We ran r2SCAN+rVV10 on TlSb$_3$F$_{18}$ in P$\bar{3}$ and found that its bulk modulus is 21 GPa.

When PbCa$_3$Se$_4$(100) in I4/mmm is calculated with r2SCAN+rVV10, the surface ionization energy is 4.30 eV.

When orthoferrite FeSmO$_3$ is calculated with r2SCAN+U, the electron effective mass is 4.10 m_e.

We ran HSE06 with spin–orbit coupling on TiInCuS$_4$ in Imma and found that its undoped conductivity over relaxation time (c, 300 K) is 9.3e-06 ×10¹⁸ per Ω m s, its undoped conductivity over relaxation time (c, 600 K) is 0.0073 ×10¹⁸ per Ω m s and its undoped conductivity over relaxation time (c, 900 K) is 0.094 ×10¹⁸ per Ω m s.